[r2SCAN+U] rhombohedral Nb3TiCu3O11 (space group R-3c, #167): unit cell volume (hexagonal axes, 108 atoms) = 1237 Å³
[r²SCAN] barite-type barium manganate(VI): unit cell volume = 364.3 Å³, number of formula units Z = 4
[r²SCAN] cubic cesium hexabromotungstate(IV) (space group Fm-3m, #225): unit-cell volume (Z = 4) = 1248 Å³, volume per atom = 34.68 Å³
[r²SCAN] tetragonal CoNi3Mn (space group I4mm, #107) (remark: doubtful: the cells may be in different spin or electronic states, so their differences needn't come from the stated change): volume of the unit cell = 114.0 Å³, number of atoms in the cell = 10
[SevenNet-0 (machine-learned potential)] orthorhombic Sn3Ni3Zr2Hf (space group Imm2, #44): unit cell volume = 348.1 Å³, number of formula units Z = 2
[HSE06] monoclinic Al8Sb3P5 (space group C2, #5): unit-cell volume = 788.2 Å³, number of formula units Z = 2
[r2SCAN+rVV10] BaCdSi (space group Imma): unit cell volume (Z = 4) = 340.0 Å³
[MACE-MPA-0 (machine-learned potential)] Ba2YZrO6 (space group C2/m): cell volume (Z = 2) = 328.6 Å³
[r²SCAN] tetragonal SnPd4 (space group I4/m, #87): conventional cell volume (10 atoms) = 157.6 Å³
[r²SCAN] hexagonal manganese monogermanide (space group P6/mmm, #191): unit-cell volume = 91.25 Å³, number of formula units Z = 3
[GFN1-xTB (tight binding)] monoclinic ordered GaP0.375As0.375Sb0.25 (space group Pm, #6): unit-cell volume (16 atoms) = 393.3 Å³
[GGA-PBE] cubic Ti7N8 (space group Fm-3m, #225): volume of the conventional unit cell = 598.8 Å³, number of formula units Z = 4, volume per atom = 9.980 Å³
[HSE06] zircon-type scandium orthovanadate: unit-cell volume = 281.5 Å³, number of formula units Z = 4
[r²SCAN] trigonal TbTlF4 (space group P3m1, #156): unit-cell volume = 102.5 Å³, number of formula units Z = 1
[vdW-DF-C09] trigonal Au2Pt (space group P-3m1, #164): conventional cell volume = 49.35 Å³, number of atoms in the cell = 3
[r2SCAN+rVV10] orthorhombic InYBa2Se5 (space group Cmc21, #36): unit cell volume = 1070 Å³, number of formula units Z = 4, volume per atom = 29.72 Å³